DFT results

With r2SCAN meta-GGA, we obtain for TiZrGe2N5 [Cmcm] (remark: the magnetic order is undecided) a total magnetic moment per formula unit of 0.75 μB.
Calculations on Hf2SiN4 [P-4m2] with r2SCAN meta-GGA yield a total magnetic moment per formula unit of 0.00 μB.
Calculations on CoIr2Ru2 [Immm] with DFT (PBEsol) (remark: another spin order may be lower) yield a total magnetic moment per formula unit of 0.65 μB.
With PBE+U, we obtain for RbFeVF6 [Imma] a total magnetic moment per formula unit of 0.00 μB.
With HSE06 hybrid DFT, we obtain for RuTlO4 [P2/c] a total magnetic moment per formula unit of 0.00 μB.
With r2SCAN meta-GGA, we obtain for AgRbS3 [C2/c] a total magnetic moment per formula unit of 0.00 μB.
Calculations on FePt [Pm-3m] with r2SCAN meta-GGA (remark: not the ground state) yield a total magnetic moment per formula unit of 3.53 μB.
With r2SCAN meta-GGA, we obtain for NiYAs [P-62m] a total magnetic moment per formula unit of 0.00 μB.
With r2SCAN+rVV10, we obtain for Ir4Ba3Ge16 [I4/mmm] a total magnetic moment per formula unit of 0.00 μB.
Calculations on In2SiSe5 [Pnnm] with r2SCAN+rVV10 yield a total magnetic moment per formula unit of 0.00 μB.
Calculations on Co3Pd3FeMn [Amm2] with DFT-LDA (remark: another spin order may be lower) yield a total magnetic moment per formula unit of 11.86 μB.
Calculations on RuPtCu2O5 [P2/m] with r2SCAN meta-GGA yield a total magnetic moment per formula unit of 0.97 μB.
Calculations on Al6Fe3Mn [Amm2] with r2SCAN meta-GGA (remark: doubtful; another spin order may be lower) yield a total magnetic moment per formula unit of 4.45 μB.
Calculations on α-strontium metatantalate with r2SCAN meta-GGA yield a total magnetic moment per formula unit of 0.00 μB.
Calculations on AlPt2V [Fm-3m] with BLYP (remark: another spin order may be lower) yield a total magnetic moment per formula unit of 1.99 μB.
Calculations on lithium carbonate [Cm] with r2SCAN meta-GGA yield a total magnetic moment per formula unit of 0.00 μB.
With r2SCAN meta-GGA, we obtain for Al3RhSc2 [P63/mmc] a total magnetic moment per formula unit of 0.32 μB.
With DFT (PBE), we obtain for B2 CoFe [Pm-3m] a total magnetic moment per formula unit of 4.53 μB.
With DFT (PBE), we obtain for stannite copper manganese tin selenide [I-42m] (remark: other calculations of this phase find no net moment) a total magnetic moment per formula unit of 4.81 μB.
With r2SCAN meta-GGA, we obtain for La2LuB3O9 [P21/c] a total magnetic moment per formula unit of 0.00 μB.
Calculations on FeCoNi2 [P4/mmm] with r2SCAN meta-GGA yield a total magnetic moment per formula unit of 1.49 μB.
With DFT-LDA, we obtain for MoUB4 [Cmmm] (remark: doubtful) a total magnetic moment per formula unit of 0.00 μB.
With r2SCAN+rVV10, we obtain for U3Tl2CsSe8 [Cm] a total magnetic moment per formula unit of 5.00 μB.
Calculations on TaPd2Ni [P4/mmm] with LDA (VWN) yield a total magnetic moment per formula unit of 0.00 μB.
Calculations on U3CrRb2O12 [R-3m] with r2SCAN+U yield a total magnetic moment per formula unit of 2.00 μB.
With r2SCAN meta-GGA, we obtain for CrRu2Rh2 [Cmcm] a total magnetic moment per formula unit of 0.00 μB.
Calculations on MgZn4Te5 [I-4] with HSE06 hybrid DFT yield a total magnetic moment per formula unit of 0.00 μB.
Calculations on AuK2As [Cmcm] with r2SCAN+rVV10 yield a total magnetic moment per formula unit of 0.00 μB.
Calculations on nickel metavanadate [C2/m] with r2SCAN+U (remark: the magnetic order is undecided) yield a total magnetic moment per formula unit of 0.00 μB.
With r2SCAN meta-GGA, we obtain for CuLiO [I4/mmm] a total magnetic moment per formula unit of 0.00 μB.
With HSE06 hybrid DFT, we obtain for IrCo5 [P-62m] (remark: doubtful: it relaxed to a cell whose proportions differ from the given one's by over 8%) a total magnetic moment per formula unit of 10.63 μB.
Calculations on Co3SSe2 [P4/nmm] with rev-vdW-DF2 (remark: another spin order may be lower) yield a total magnetic moment per formula unit of 0.76 μB.